Crystal; Space group; Method; S_vib(50 K) [J/(mol K)]; S_vib(100 K) [J/(mol K)]; S_vib(200 K) [J/(mol K)]; S_vib(298 K) [J/(mol K)]; S_vib(600 K) [J/(mol K)]; S_vib(1000 K) [J/(mol K)]; observed
SbB2O4F; P32; r²SCAN; 8.0; 29.6; 74.4; 114.4; 215.2; 306.4; -
InGaO3; R-3, no. 148; r²SCAN; 5.0; 20.5; 59.5; 94.0; 169.0; 230.0; -
half-Heusler TiIrSb; -; r²SCAN; 7.8; 28.8; 67.2; 93.9; 144.3; 182.1; -
Er3Ag3Ga8; Immm, no. 71; r²SCAN; 78; 221; 427; 559; 798; 976; -
Hf2ZrNi4As4; Pm, no. 6; r²SCAN; 29; 111; 255; 355; 540; 680; -
Cs3Al2F9; P6_3/mmc, no. 194; r²SCAN; 63; 153; 297; 406; 626; 798; -
Ba2BiScO6; Fm-3m, no. 225; r²SCAN; 22; 77; 178; 256; 413; 537; -
In2AlSb3; I-4m2, no. 119; r²SCAN+rVV10; 42.6; 99.6; 183.6; 238.8; 340.8; 416.4; -
Zr6Co23; Fm-3m, no. 225; r²SCAN; 44; 218; 571; 829; 1314; 1676; -
Sc4Ir7Si6; Im-3m, no. 229; r²SCAN; 37; 141; 337; 479; 760; 972; -
Sr2CuZn2P3; P6_3/mmc, no. 194; r²SCAN; 23.2; 84.0; 187.2; 259.2; 393.6; 494.4; -
AlN; F-43m; r²SCAN; 0.2; 2.0; 9.8; 19.6; 45.6; 68.8; AlN (P63mc): standard entropy 20.2 J/(mol K) (single crystal, 298 K)